Computed values

| Compound | Space group | Method | Remark | Result |
|---|---|---|---|---|
| Ru-Ni compound Ru7Ni3 | Amm2 | PET-OMat-S (machine-learned potential) | - | volume of the conventional unit cell (20 atoms) 259.6 Å³ |
| hafnium tin selenide HfSn4Se10 | P-3m1 | rev-vdW-DF2 | - | unit cell volume 391.2 Å³; number of formula units Z 1 |
| In6P4SbAs | Cm | DFT-r2SCAN | - | cell volume (24 atoms) 663.8 Å³ |
| K3BAsP | Cc | MACE-MPA-0 (machine-learned potential) | - | unit-cell volume (24 atoms) 722.1 Å³ |
| barium strontium zirconium oxide BaSrZr2O6 | P4/mmm | DFT-PBEsol | - | cell volume (10 atoms) 143.1 Å³ |
| silver palladium oxide Ag2Pd3O9 | Cmmm | DFT-r2SCAN | - | unit cell volume 682.1 Å³; number of atoms in the cell 56 |
| Al3Cu4 | I4/mmm | MS-B86bl | - | cell volume (Z = 2) 181.3 Å³ |
| iron antimonide Fe2Sb | P4/nmm | rVV10 | not the ground state | cell volume (Z = 2) 93.78 Å³ |